{"compound": "Mn3FeAl4", "space_group": "P4/mmm, No. 123", "system": "double counting: fixed, kelvin: 600, wavelength: 555", "method": "r2SCAN+DMFT at 600 K with a fixed double counting, paramagnetic, from the conductivity under 0.5 eV", "ħω_p (DMFT, σ(ω) integrated from 0 to 0.5 eV) [eV]": 3.92}